Crystal, Space group, Theory, Result
Cu2ZnSnSeTe3, Cm, r2SCAN, unit cell volume 435.3 Å³; number of formula units Z 2; volume per atom 27.21 Å³
AcCoO3, R-3c, r2SCAN, unit-cell volume (hexagonal axes) 717.0 Å³; number of formula units Z 12
Ca2Pb3O8, C2/m, SevenNet-l3i5 (machine-learned potential), unit cell volume 412.5 Å³; number of atoms in the cell 26
HgCd3Zn2Te2Se4, P-4m2, r2SCAN+rVV10, cell volume V (12 atoms) 339.0 Å³
iron aluminum oxide (Fe3AlO6), R3, HSE06, "unit cell volume (hexagonal axes, Z = 3) 289.5 Å³; volume per atom 9.650 Å³"
Cu6SnWSe8, F-43m, vdW-DF3-opt1, volume of the unit cell (64 atoms) 1415 Å³
TaMoCo6, Amm2, PBE, unit cell volume (16 atoms) 187.9 Å³
intermetallic NiPt3, P-6m2, r2SCAN, cell volume V (4 atoms) 57.84 Å³
intermetallic RhPt7, Fm-3m, r2SCAN, unit-cell volume (Z = 4) 485.1 Å³; volume per atom 15.16 Å³
thallium niobium sulfide (Tl4Nb2S11), P-1, rVV10, conventional cell volume (Z = 2) 892.2 Å³
Cs2GeCl6, Fm-3m, PBEsol, cell volume (Z = 4) 1064 Å³
Ni3IrAs4Se4, P1, r2SCAN, cell volume 206.0 Å³; number of formula units Z 1
PdCu6Ge, P-6m2, LDA, cell volume V 94.89 Å³; number of atoms in the cell 8
copper magnesium chloride (CuMg5Cl12), C2/m, r2SCAN+rVV10, volume of the unit cell 786.6 Å³; number of formula units Z 2
Sn2GeSiO8, Cmm2, RPBE, cell volume V 267.1 Å³; number of formula units Z 2; volume per atom 11.13 Å³
LaRuIrAsP, C222_1, PBEsol, unit-cell volume 362.1 Å³; number of atoms in the cell 20; volume per atom 18.10 Å³
LuMnFe2Be2, Cmmm, PBE, unit cell volume 151.4 Å³; number of atoms in the cell 12
intermetallic Ca2PdAu, Amm2, r2SCAN, unit-cell volume (Z = 2) 194.1 Å³
sodium nickel oxide (Na2NiO2), Cmc2_1, r2SCAN, unit cell volume (20 atoms) 232.6 Å³
Bi2In2Sb2Se9, C2/m, r2SCAN+D3(BJ), conventional cell volume 818.5 Å³; number of atoms in the cell 30; volume per atom 27.28 Å³
CaH12O6I2, P321, SevenNet-l3i5 (machine-learned potential), cell volume V 264.9 Å³; number of formula units Z 1
rubidium titanium selenide (RbTiSe2), C2/c, PET-OMat-S (machine-learned potential), unit cell volume (16 atoms) 551.8 Å³
yttrium magnesium iridium silicide (Y2MgIr4Si3), P-4m2, r2SCAN, unit cell volume (Z = 1) 170.6 Å³
intermetallic NiMn, P-6m2, SevenNet-l3i5 (machine-learned potential), cell volume V 21.67 Å³; number of formula units Z 1; volume per atom 10.83 Å³
Tl6SI2Cl2, C2/m, r2SCAN+rVV10, unit cell volume 735.2 Å³; number of atoms in the cell 22
BaLi4P2, R-3m, PBEsol, cell volume (hexagonal axes) 397.2 Å³; number of formula units Z 3
LaNbGe, P4/nmm, r2SCAN, unit cell volume (Z = 2) 143.0 Å³
intermetallic YGaPb, P-62m, PBEsol, unit cell volume 215.4 Å³; number of formula units Z 3
intermetallic LaIr2Al3, Cmcm, r2SCAN+D3(BJ)-ATM, cell volume V (Z = 4) 438.7 Å³; volume per atom 18.28 Å³
Pd13Te5, I4/m, r2SCAN, volume of the conventional unit cell 641.2 Å³; number of atoms in the cell 36; volume per atom 17.81 Å³
ordered BaZr0.5Hf0.5O3, P4/mmm, r2SCAN, cell volume (10 atoms) 147.2 Å³; volume per atom 14.72 Å³
iron silver antimonide (FeAgSb6), C2/m, r2SCAN+rVV10, unit-cell volume (32 atoms) 821.8 Å³